First-principles data

Compound & Symmetry & Case & Functional & Remark & Result \\
\hline
Sr$_{2}$NpN$_{3}$ & Cmc2$_{1}$, No. 36 & - & r2SCAN & - & absolute value of the spin moment μ$_{S}$ at the Np site (SOC included) 1.62 Bohr magnetons \\
La$_{3}$Ag$_{4}$Si$_{4}$ & Immm, No. 71 & neutral La vacancy & r2SCAN & - & change in net magnetic moment per vacancy 0.00 Bohr magnetons \\
ZnFeVO$_{4}$ & C2/m, No. 12 & - & r2SCAN+U and HSE06 & - & maximum polar LO phonon wavenumber 677 cm-1 \\
Ga$_{3}$AlSb$_{4}$ & P$\bar{4}$3m, No. 215 & Mg on the Al site, at the allowed chemical potentials that minimize its formation energy & r2SCAN+rVV10 with HSE06 band edges & - & defect formation energy at the valence band maximum (q = 0) 0.83 eV; defect formation energy at the valence band maximum (q = -1) 0.85 eV \\
Fe2SiO4 & R-3 & - & r2SCAN+U & - & 3d orbital population per Fe atom (occupied states) 6.2; band center ε_3d − E$_{VBM}$ of occupied Fe states -3.61 eV; 3p orbital population per Si atom (occupied states) 0.9; band center ε_3p − E$_{VBM}$ of occupied Si states -6.18 eV; 2p orbital population per O atom (occupied states) 5.2; band center ε_2p − E$_{VBM}$ of occupied O states -4.63 eV \\
Sr$_{3}$OTe$_{2}$ & C2/c, No. 15 & - & r2SCAN & - & calculated bandgap energy 2.92 eV \\
BaZn$_{3}$Sn$_{3}$ & R$\bar{3}$m, No. 166 & - & r2SCAN & - & average interband ε₂ between 800 and 2500 nm 37 \\
MgRhGa4 & Pmma & - & r2SCAN & - & DOS(E$_{F}$) 0.21 per eV per atom \\
C$_{18}$H$_{10}$Cl$_{2}$O$_{2}$S$_{2}$ & P$\bar{1}$, No. 2 & - & r2SCAN & doubtful & hole effective mass (harmonic mean over directions) 6.404 m_0 \\
Ca$_{3}$Ni$_{3}$Ge & Cmcm, No. 63 & - & r2SCAN & - & volume 19.6 Å^3/atom \\
Fe2IrPd2Pt2 & C2/m & - & r2SCAN & - & modulus of rigidity 80.7 GPa; elastic modulus 216 GPa; Poisson's ratio (μ) 0.34; mass density 15 g/cm³; bulk modulus of elasticity 218 GPa; universal anisotropy index A^U 0.94 \\
VNbO4 & Cmmm & - & PBEsol & - & magnetic moment per atom 0.30 Bohr magnetons per atom \\
MgGa$_{2}$Se$_{2}$S$_{2}$ & R$\bar{3}$m, No. 166 & Ga vacancy & r2SCAN+rVV10 with HSE06 band edges & further charges may be stable & zero-phonon transition energy for hole capture by the q = 0 defect 1.40 eV; structural relaxation energy after a defect of charge 0 captures a hole 1.39 eV \\
NbFe$_{2}$Ni$_{5}$ & I4/mmm, No. 139 & - & PBEsol & without LO-TO splitting & highest Γ-point phonon frequency 296 cm-1 \\
HoMn$_{6}$Sn$_{6}$ & P6/mmm, No. 191 & - & r2SCAN & - & rms vibrational amplitude of holmium along a single axis at T = 0 K 0.037 Å; rms vibrational amplitude of manganese along a single axis at T = 0 K 0.045 Å; rms vibrational amplitude of tin along a single axis at T = 0 K 0.038 Å \\
diamond cubic silicon & Fd$\bar{3}$m, No. 227 & S-Au pair ($\mathrm{S_{Si}}$–$\mathrm{Au_{Si}}$) & HSE06 & another spin is within 0.1 eV & M$_{tot}$ (q = +1) 2 Bohr magnetons \\
Mn$_{3}$Pd$_{4}$Sn & I4/mmm, No. 139 & - & r2SCAN & - & volume 15.6 Å^3/atom \\
TiVO$_{4}$ & Pmn2$_{1}$, No. 31 & at 300 kelvin & r2SCAN+U & - & phonon frequency below which 50% of the heat is carried for a grain size of 100 nm 125 cm-1; phonon frequency below which 90% of the heat is carried for a grain size of 100 nm 307 cm-1 \\
Gd3GaO6 & Cmc21 & - & r2SCAN & - & electron effective mass along a 0.56 m_0; electron m* (∥ c) 0.59 m_0; electron effective mass along b 0.60 m_0 \\
beta-AuSe & C2/m & - & r2SCAN + spin-orbit coupling & The undoped crystal's own electrons and holes change the coefficient by 10 μV/K or more up to 10²⁰ per cm³ at 300 K, up to 10²⁰ at 600 K and up to 10²⁰ at 900 K, and the second set's often at heavier doping and lower temperature too. Those values, of which some even have their sign reversed, hang on the overlap, and on giving electrons and holes the same relaxation time. r2SCAN can close a real gap. HSE06 gives these bands a gap of 0.15 eV & thermopower S (undoped, best-conducting direction, 300 K) -36 μV/K; thermopower S (undoped, best-conducting direction, 600 K) -41 μV/K; thermopower S (undoped, best-conducting direction, 900 K) -40 μV/K; thermoelectric power of the undoped crystal along its second-best conducting axis at 300 K -40 μV/K; thermoelectric power of the undoped crystal along its second-best conducting axis at 600 K -47 μV/K; thermoelectric power of the undoped crystal along its second-best conducting axis at 900 K -47 μV/K \\
silver chromium diselenide (AgCrSe$_{2}$) & R3m, No. 160 & (10$\bar{1}$4) face, half a plane of Ag termination above Se & r2SCAN & - & avg. surface energy γ$_{s}$ 0.43 J m-2; energy separation of unfilled surface states below the conduction-band bottom 0.31 eV; half the trace of the mean surface stress tensor (tensile positive) 0.6 N/m \\
MgZn$_{2}$HgTe$_{4}$ & I$\bar{4}$, No. 82 & - & HSE06 & - & calculated bandgap energy 1.70 eV \\
Mg3BiSb & P3m1 & - & r2SCAN+rVV10 and r2SCAN & signs depend on the cell's orientation & piezoelectric coefficient d$_{15}$ -7.0 pC/N; piezoelectric coefficient d$_{22}$ 3.7 pC/N; piezoelectric coefficient d$_{31}$ -0.3 pC/N; piezoelectric coefficient d$_{33}$ -0.2 pC/N \\
CuAgBr$_{2}$Cl$_{2}$ & C2, No. 5 & - & rVV10 & not the ground state & avg. distance from Ag to its 4 NNs 2.599 Å; avg. distance from Cu to its 4 NNs 2.369 Å \\